Calculated properties

crystal; symmetry; functional; result; observed
monoclinic Hf2Te3; P2_1/m, monoclinic; r2SCAN+rVV10; "convex hull distance ΔE_hull 9 meV atom⁻¹; E_coh per atom 5.09 eV/atom; density of states at the Fermi level 0.20 per eV per atom; bare Sommerfeld coefficient 2.35 mJ/(mol K²); D_calc 8.83 g/cm3; formation energy per atom including spin-orbit coupling -0.903 eV/atom"; -
rhombohedral SrNiPt2Ga4; R-3m, rhombohedral; DFT (r2SCAN); "convex hull distance ΔE_hull 107 meV atom⁻¹; E_coh per atom 4.28 eV/atom; density of states at the Fermi level 0.31 per eV per atom; bare Sommerfeld coefficient 5.84 mJ/(mol K²); D_calc 9.44 g/cm3; formation energy per atom including spin-orbit coupling -0.622 eV/atom"; -
Pd6Sn2Si; P-62m; DFT (r2SCAN); "convex hull distance ΔE_hull 0.0 meV atom⁻¹; E_coh per atom 4.59 eV/atom; density of states at the Fermi level 0.20 per eV per atom; bare Sommerfeld coefficient 4.23 mJ/(mol K²); D_calc 10.37 g/cm3; formation energy per atom including spin-orbit coupling -0.611 eV/atom"; -
CaRh2Zn4; P42/mnm; DFT (r2SCAN); "convex hull distance ΔE_hull 89 meV atom⁻¹; E_coh per atom 3.09 eV/atom; density of states at the Fermi level 0.38 per eV per atom; bare Sommerfeld coefficient 6.23 mJ/(mol K²); D_calc 7.32 g/cm3"; -
MgNiRh4Al2; P4/mmm; DFT (r2SCAN); "convex hull distance ΔE_hull 21 meV atom⁻¹; E_coh per atom 5.15 eV/atom; density of states at the Fermi level 0.28 per eV per atom; bare Sommerfeld coefficient 5.20 mJ/(mol K²); D_calc 8.55 g/cm3"; -
monoclinic La2AuSn; P2_1/m, monoclinic; DFT (r2SCAN); "convex hull distance ΔE_hull 45 meV atom⁻¹; E_coh per atom 4.52 eV/atom; density of states at the Fermi level 0.85 per eV per atom; bare Sommerfeld coefficient 8.00 mJ/(mol K²); D_calc 8.10 g/cm3; formation energy per atom including spin-orbit coupling -0.893 eV/atom"; -
tetragonal HfRhPdZn; I-4m2, tetragonal; DFT (r2SCAN); "convex hull distance ΔE_hull 12 meV atom⁻¹; E_coh per atom 5.13 eV/atom; density of states at the Fermi level 0.29 per eV per atom; bare Sommerfeld coefficient 2.72 mJ/(mol K²); D_calc 12.17 g/cm3; formation energy per atom including spin-orbit coupling -0.789 eV/atom"; -
orthorhombic La2GeSb; Cmcm, orthorhombic; r2SCAN+rVV10; "convex hull distance ΔE_hull 73 meV atom⁻¹; E_coh per atom 5.00 eV/atom; density of states at the Fermi level 0.50 per eV per atom; bare Sommerfeld coefficient 4.68 mJ/(mol K²); D_calc 6.29 g/cm3; formation energy per atom including spin-orbit coupling -1.171 eV/atom"; -
trigonal BaCdIO6; P312, trigonal; DFT (r2SCAN); "convex hull distance ΔE_hull 96 meV atom⁻¹; E_coh per atom 3.57 eV/atom; density of states at the Fermi level 0.63 per eV per atom; bare Sommerfeld coefficient 13.41 mJ/(mol K²); D_calc 5.27 g/cm3; formation energy per atom including spin-orbit coupling -1.177 eV/atom"; -
hexagonal Ni3Al; P6_3/mmc, hexagonal; DFT (r2SCAN); "convex hull distance ΔE_hull 19 meV atom⁻¹; E_coh per atom 4.79 eV/atom; density of states at the Fermi level 0.69 per eV per atom; bare Sommerfeld coefficient 6.52 mJ/(mol K²); D_calc 7.66 g/cm3"; "Ni3Al (L1_2, Pm-3m): cohesive energy = 4.62 eV per atom; Ni3Al (Pm-3m): Sommerfeld coefficient = 35.732 mJ/(mol K²), density = 7.5 g/cm³"
hexagonal Lu3Rh9Sn3Si2; P-62m, hexagonal; DFT (r2SCAN); "convex hull distance ΔE_hull 0.0 meV atom⁻¹; E_coh per atom 5.71 eV/atom; density of states at the Fermi level 0.19 per eV per atom; bare Sommerfeld coefficient 7.7 mJ/(mol K²); D_calc 11.02 g/cm3; formation energy per atom including spin-orbit coupling -0.934 eV/atom"; -
cubic Mo3Cr; Fm-3m, cubic; DFT (r2SCAN); "convex hull distance ΔE_hull 116 meV atom⁻¹; E_coh per atom 4.98 eV/atom; density of states at the Fermi level 0.48 per eV per atom; bare Sommerfeld coefficient 4.56 mJ/(mol K²); D_calc 9.56 g/cm3"; -
tetragonal W2Ru5AlB2; P4/mbm, tetragonal; DFT (r2SCAN); "convex hull distance ΔE_hull 0.0 meV atom⁻¹; E_coh per atom 6.74 eV/atom; density of states at the Fermi level 0.21 per eV per atom; bare Sommerfeld coefficient 4.9 mJ/(mol K²); D_calc 12.41 g/cm3; formation energy per atom including spin-orbit coupling -0.392 eV/atom"; -
tetragonal Ba2PdPt3Ga4; P-4m2, tetragonal; DFT (r2SCAN); "convex hull distance ΔE_hull 26 meV atom⁻¹; E_coh per atom 4.51 eV/atom; density of states at the Fermi level 0.52 per eV per atom; bare Sommerfeld coefficient 12.2 mJ/(mol K²); D_calc 9.83 g/cm3; formation energy per atom including spin-orbit coupling -0.829 eV/atom"; -
tetragonal SrPd3Te; I4mm, tetragonal; DFT (r2SCAN); "convex hull distance ΔE_hull 175 meV atom⁻¹; E_coh per atom 3.91 eV/atom; density of states at the Fermi level 0.78 per eV per atom; bare Sommerfeld coefficient 9.25 mJ/(mol K²); D_calc 8.16 g/cm3; formation energy per atom including spin-orbit coupling -0.633 eV/atom"; -
trigonal IrCu2; P-3m1, trigonal; DFT (r2SCAN); "convex hull distance ΔE_hull 56 meV atom⁻¹; E_coh per atom 4.92 eV/atom; density of states at the Fermi level 0.65 per eV per atom; bare Sommerfeld coefficient 4.62 mJ/(mol K²); D_calc 13.97 g/cm3; formation energy per atom including spin-orbit coupling 0.044 eV/atom"; -
tetragonal Sr2YCr3O8; P4/mmm, tetragonal; r2SCAN+U; "convex hull distance ΔE_hull 90 meV atom⁻¹; density of states at the Fermi level 0.13 per eV per atom; bare Sommerfeld coefficient 4.2 mJ/(mol K²); D_calc 5.37 g/cm3"; -
orthorhombic VCo2Pt6; Fmmm, orthorhombic; DFT (r2SCAN); "convex hull distance ΔE_hull 0.0 meV atom⁻¹; E_coh per atom 5.70 eV/atom; density of states at the Fermi level 0.61 per eV per atom; bare Sommerfeld coefficient 12.87 mJ/(mol K²); D_calc 17.45 g/cm3; formation energy per atom including spin-orbit coupling -0.322 eV/atom"; -
Ag5AsSe6; C2/m; DFT (r2SCAN); "convex hull distance ΔE_hull 48 meV atom⁻¹; E_coh per atom 2.78 eV/atom; density of states at the Fermi level 0.52 per eV per atom; bare Sommerfeld coefficient 14.6 mJ/(mol K²); D_calc 7.18 g/cm3"; -
tetragonal LaMnSiN; P4/nmm, tetragonal; DFT (r2SCAN); "convex hull distance ΔE_hull 28 meV atom⁻¹; E_coh per atom 5.18 eV/atom; density of states at the Fermi level 0.17 per eV per atom; bare Sommerfeld coefficient 1.56 mJ/(mol K²); D_calc 6.05 g/cm3"; -
rhombohedral YMgSe2; R3m, rhombohedral; DFT (r2SCAN); "convex hull distance ΔE_hull 72 meV atom⁻¹; E_coh per atom 4.42 eV/atom; density of states at the Fermi level 0.08 per eV per atom; bare Sommerfeld coefficient 0.80 mJ/(mol K²); D_calc 4.99 g/cm3"; -
Sc4GaN2S; P-6m2; DFT (r2SCAN); "convex hull distance ΔE_hull 79 meV atom⁻¹; E_coh per atom 5.66 eV/atom; density of states at the Fermi level 0.40 per eV per atom; bare Sommerfeld coefficient 7.44 mJ/(mol K²); D_calc 4.26 g/cm3"; -
monoclinic Pb2MnInBr8; P2/m, monoclinic; r2SCAN+U+rVV10; "convex hull distance ΔE_hull 96 meV atom⁻¹; density of states at the Fermi level 0.15 per eV per atom; bare Sommerfeld coefficient 4.3 mJ/(mol K²); D_calc 5.24 g/cm3; formation energy per atom including spin-orbit coupling -0.931 eV/atom"; -
rhombohedral Nb2V3Mo2; R-3m, rhombohedral; DFT (r2SCAN); "convex hull distance ΔE_hull 67 meV atom⁻¹; E_coh per atom 5.49 eV/atom; density of states at the Fermi level 0.92 per eV per atom; bare Sommerfeld coefficient 15.26 mJ/(mol K²); D_calc 8.18 g/cm3"; -